With r2SCAN+rVV10, we obtain for ZnC2O4·2H2O (space group C2/c) a mean Bader basin volume (Zn) of 8.9 Å³, a mean Bader basin volume (H) of 1.7 Å³, a mean Bader basin volume (C) of 5.0 Å³ and a mean Bader basin volume (O) of 15.0 Å³. Calculations on Pd5Cu6Au (space group Cmmm, No. 65) with r2SCAN yield a mean Bader basin volume (Pd) of 15.6 Å³, a mean Bader basin volume (Cu) of 10.8 Å³ and a mean Bader basin volume (Au) of 17.6 Å³.